Calculated properties

formula	symmetry	functional	unit cell volume [Å³]	number of formula units Z	volume per atom [Å³]
Bi6Cu3S10I	Pnma, No. 62	r2SCAN	1938	4	24.22